Computed values

Compound & Symmetry & System & Method & Remark & Result \\
\hline
hexagonal DyRh₃Si₂ & P6/mmm & hole carriers & r2SCAN with spin–orbit coupling & The undoped crystal's own electrons and holes change the coefficient by 10 μV/K or more up to 10²¹ per cm³ at 300 K, up to 10²¹ at 600 K and up to 10²¹ at 900 K, and the second set's often at heavier doping and lower temperature too. Those values, of which some even have their sign reversed, hang on the overlap, and on giving electrons and holes the same relaxation time & thermopower at 900 K for a doping level of 1e+18 cm⁻³ -6 μV/K; thermopower at 900 K for a doping level of 1e+19 cm⁻³ -6 μV/K; thermopower at 900 K for a doping level of 1e+20 cm⁻³ -6 μV/K; thermopower at 900 K for a doping level of 1e+21 cm⁻³ -3 μV/K \\
tetragonal Cu₂HgSiS₄ & I4̄2m & n-type conduction & HSE06 with spin–orbit coupling & - & thermopower at 900 K for a doping level of 1e+18 cm⁻³ -463 μV/K; thermopower at 900 K for a doping level of 1e+19 cm⁻³ -272 μV/K; thermopower at 900 K for a doping level of 1e+20 cm⁻³ -132 μV/K \\
trigonal SiC & P3m1 & n-type conduction & HSE06 with spin–orbit coupling & - & thermopower at 900 K for a doping level of 1e+18 cm⁻³ -620 μV/K; thermopower at 900 K for a doping level of 1e+19 cm⁻³ -422 μV/K; thermopower at 900 K for a doping level of 1e+20 cm⁻³ -230 μV/K; thermopower at 900 K for a doping level of 1e+21 cm⁻³ -67 μV/K \\
orthorhombic ZnTa₂O₆ & Imm2 & hole carriers & r2SCAN with spin–orbit coupling & - & thermopower at 900 K for a doping level of 1e+18 cm⁻³ 785 μV/K; thermopower at 900 K for a doping level of 1e+19 cm⁻³ 587 μV/K; thermopower at 900 K for a doping level of 1e+20 cm⁻³ 389 μV/K; thermopower at 900 K for a doping level of 1e+21 cm⁻³ 198 μV/K \\
tetragonal Hf₂Pd₂InBi & I4̄2d & hole carriers & r2SCAN with spin–orbit coupling & The undoped crystal's own electrons and holes change the coefficient by 10 μV/K or more up to 10¹⁹ per cm³ at 600 K and up to 10²⁰ at 900 K, and the second set's often at heavier doping and lower temperature too. Those values, of which some even have their sign reversed, hang on the gap, and on giving electrons and holes the same relaxation time. HSE06 gives these bands a gap of 0.46 eV & thermopower at 900 K for a doping level of 1e+18 cm⁻³ -31 μV/K; thermopower at 900 K for a doping level of 1e+19 cm⁻³ 31 μV/K; thermopower at 900 K for a doping level of 1e+20 cm⁻³ 263 μV/K; thermopower at 900 K for a doping level of 1e+21 cm⁻³ 133 μV/K \\
tetragonal Cu₂ZnTiS₄ & I4̄2m & hole carriers & r2SCAN with spin–orbit coupling & The undoped crystal's own electrons and holes change the coefficient by 10 μV/K or more up to 10¹⁸ per cm³ at 600 K and up to 10¹⁹ at 900 K, and the second set's often at heavier doping and lower temperature too. Those values, of which some even have their sign reversed, hang on the gap, and on giving electrons and holes the same relaxation time. r2SCAN usually makes a gap too narrow. HSE06 gives these bands a gap of 1.64 eV & thermopower at 900 K for a doping level of 1e+18 cm⁻³ -98 μV/K; thermopower at 900 K for a doping level of 1e+19 cm⁻³ 289 μV/K; thermopower at 900 K for a doping level of 1e+20 cm⁻³ 421 μV/K; thermopower at 900 K for a doping level of 1e+21 cm⁻³ 231 μV/K \\
ErPtSb & F-43m & holes & HSE06 hybrid DFT & - & thermopower at 900 K for a doping level of 1e+18 cm⁻³ 374 μV/K; thermopower at 900 K for a doping level of 1e+19 cm⁻³ 383 μV/K; thermopower at 900 K for a doping level of 1e+20 cm⁻³ 199 μV/K; thermopower at 900 K for a doping level of 1e+21 cm⁻³ 68 μV/K \\
cubic CuSc₅S₈ & F4̄3m & hole carriers & r2SCAN with spin–orbit coupling & The undoped crystal's own electrons and holes change the coefficient by 10 μV/K or more up to 10¹⁸ per cm³ at 900 K, and the second set's often at heavier doping and lower temperature too. Those values hang on the gap, and on giving electrons and holes the same relaxation time. r2SCAN usually makes a gap too narrow. HSE06 gives these bands a gap of 2.09 eV & thermopower at 900 K for a doping level of 1e+18 cm⁻³ 272 μV/K; thermopower at 900 K for a doping level of 1e+19 cm⁻³ 603 μV/K; thermopower at 900 K for a doping level of 1e+20 cm⁻³ 414 μV/K; thermopower at 900 K for a doping level of 1e+21 cm⁻³ 215 μV/K \\
CsBrF6 & R-3 & electrons & HSE06 with spin–orbit coupling & The electrons are so heavy that they may hop rather than move in bands, which the calculation assumes & thermopower at 900 K for a doping level of 1e+18 cm⁻³ -816 μV/K; thermopower at 900 K for a doping level of 1e+19 cm⁻³ -618 μV/K; thermopower at 900 K for a doping level of 1e+20 cm⁻³ -419 μV/K; thermopower at 900 K for a doping level of 1e+21 cm⁻³ -216 μV/K \\
CaGaTaO5 & C2/c & holes & HSE06 with spin–orbit coupling & - & thermopower at 900 K for a doping level of 1e+18 cm⁻³ 812 μV/K; thermopower at 900 K for a doping level of 1e+19 cm⁻³ 613 μV/K; thermopower at 900 K for a doping level of 1e+20 cm⁻³ 415 μV/K; thermopower at 900 K for a doping level of 1e+21 cm⁻³ 218 μV/K \\
orthorhombic SrSnOTe & Pnma & n-type conduction & HSE06 with spin–orbit coupling & - & thermopower at 900 K for a doping level of 1e+18 cm⁻³ -724 μV/K; thermopower at 900 K for a doping level of 1e+19 cm⁻³ -526 μV/K; thermopower at 900 K for a doping level of 1e+20 cm⁻³ -330 μV/K; thermopower at 900 K for a doping level of 1e+21 cm⁻³ -146 μV/K \\
rhombohedral Ca₂Zr₇O₁₆ & R3̄ & hole carriers & HSE06 with spin–orbit coupling & - & thermopower at 900 K for a doping level of 1e+18 cm⁻³ 758 μV/K; thermopower at 900 K for a doping level of 1e+19 cm⁻³ 560 μV/K; thermopower at 900 K for a doping level of 1e+20 cm⁻³ 362 μV/K; thermopower at 900 K for a doping level of 1e+21 cm⁻³ 166 μV/K \\